DFT results

Li4Ta3NbO12 (R3); r²SCAN; gap slope with pressure: 19.9 meV/GPa; calculated gap slope with log volume: -2.55 eV; hydrostatic bulk modulus: 128 GPa
cubic ZnSe(110)/cubic Ag2O(110) stack, coincidence cell 2; r²SCAN+rVV10; work of separation: 0.944 J/m²; shortest distance across: 1.92 Å; interface dipole: 0.312 eV
Pd9PtZn2 (P4/mmm); r²SCAN; mean Bader basin volume (Pd): 15.2 Å³; mean Bader basin volume (Pt): 16.9 Å³; mean Bader basin volume (Zn): 11.1 Å³
Zr2TaN3 (Immm); r²SCAN; density of states within about 0.2 eV of the Fermi level: 0.348 states/eV per atom
CsNaTiSe3 (Cmcm); r²SCAN+rVV10; electron density of states mass: 1.4 m_e; effective density of conduction states at 300 K: 4.2e+19 per cm³; distance to the next conduction band: 0.57 eV; hole mass: 0.96 m_e; hole density of states mass: 2.5 m_e; effective density of valence states at 300 K: 9.9e+19 per cm³
LiMnAs (P4/nmm), at 300 K; r²SCAN; lattice thermal conductivity: 9.2 W/(m K); isotopically pure lattice thermal conductivity: 9.3 W/(m K); lattice thermal conductivity in 100 nm grains: 5.6 W/(m K); lattice thermal diffusivity: 4.4 mm²/s; isochoric heat capacity: 2.08 MJ/(m³ K); heat capacity weighted anharmonic linewidth percent of frequency: 1.3
Cs2KTlF6 (C2/m); r²SCAN; calculated band gap: 4.58 eV
Rh3H8 (Pm-3m); r²SCAN; states at the Fermi level: 0.29 per eV per atom
coesite (SiO2) (C2/c), Fe dopant on a Si site (FeSi), site 8f at 0.22 0.41 0.46; r²SCAN with HSE06 band edges; zero phonon line (electron capture at charge 0): 5.11 eV; relaxation energy (electron capture at charge 0): 1.12 eV; mean phonon energy (electron capture at charge 0): 108 meV; lower bound on the Huang Rhys factor (electron capture at charge 0): 10.3; classical barrier to nonradiative capture (electron capture at charge 0): 3.58 eV; emission peak if radiative (electron capture at charge 0): 4.00 eV
LaYGaAl (F-43m); r²SCAN; unscreened plasma energy of free electrons: 3.84 eV; lowest plasmon: 12.91 eV; interband onset: 0.42 eV; plasmonic quality −ε1/ε2 at 633 nm: 0.21; sunlight absorbed by an opaque piece: 39 %; daylight through a 10 nm film: 17 %
ordered MgS0.2Se0.2Te0.6 (R3m); LDA (remark: doubtful: it includes the strain energy of another functional's geometry); energy of formation: -1.03 eV per atom
ordered Ga0.375Al0.625As0.5P0.5 (R3m); PET-OMAD-S (machine-learned potential) (remark: without LO-TO splitting); top optical phonon: 447 cm⁻¹
cotunnite-type EuCl2, at 300 K; r²SCAN+rVV10; frequency below which heat is carried in 100 nm grains (50%): 37 cm-1; frequency below which heat is carried in 100 nm grains (90%): 133 cm-1
Cr3Pd13 (I4/mmm); r²SCAN; net moment: 0.00 μB per atom
Ga4Al2P3As3 (Pm), +3.6% uniaxial strain along [100]; r²SCAN+D3(BJ); hole mass (harmonic mean over directions): 0.203 m_e
Y2SeF4 (R-3m); r²SCAN; highest polar longitudinal frequency: 469 cm-1
YRuAl5 (P4/mmm); r²SCAN; energy of formation: -0.56 eV per atom
RhTaO4 (Cmmm); r²SCAN; nearest neighbours (Ta–O): 1.96 Å; nearest neighbours (Rh–O): 2.02 Å
La8RuPd2C (P2/m); r²SCAN; mean interband ε2 from 800 to 2500 nm: 34
KRh2GeAs (Cmcm); r²SCAN; density: 5.98 g/cm³; energy above competing phases: 5 meV/atom; cohesive energy: 4.32 eV/atom; states at Fermi level: 0.24 per eV per atom
MgAgP (F-43m), (110) surface; r²SCAN; surface energy: 0.78 J/m²
K2Tl2Te2S (C2/m); r²SCAN+rVV10; field gradient Vzz (K): 2.37 ×10²¹ V/m²; field gradient's asymmetry (K): 0.31; quadrupole coupling size (K): 3.46 MHz; highest NQR line (K): 1.76 MHz; field gradient Vzz (Tl): -18.4 ×10²¹ V/m²; field gradient's asymmetry (Tl): 0.97
LiMnP (P4/nmm); HSE06; calculated least direct gap: 2.04 eV
Zr4SbN2S (P-6m2), 121Sb Mössbauer spectrum; r²SCAN; isomer shift against InSb (Sb): 0.88 mm/s; quadrupole coupling (Sb): 5.39 mm/s; field gradient Vzz (Sb): -12.3 ×10²¹ V/m²; field gradient's asymmetry (Sb): 0.00